Computed values

compound	symmetry	case	functional	net spin moment [μ_B/atom]
rock-salt ZrC	Fm-3m	-	r2SCAN meta-GGA	0.00
Rb2(SeH)I	P21/m	-	r2SCAN+rVV10	0.00
RbTlHfSe3	P21/m	-	r2SCAN+rVV10	0.00
lanthanum aluminum silicide (La4AlSi3)	Pmm2	-	r2SCAN meta-GGA	0.01
titanium silicide (Ti2Si)	I4/mcm	-	r2SCAN meta-GGA	0.00
cesium neptunium vanadium chloride (CsNpVCl6)	P312	-	r2SCAN+U+rVV10	0.00
vanadium lead bromide (VPb2Br6)	C2/m	cell parameters taken from VPb2I6	r2SCAN+rVV10	0.33
PaHCl2	R3m	-	r2SCAN+rVV10	0.50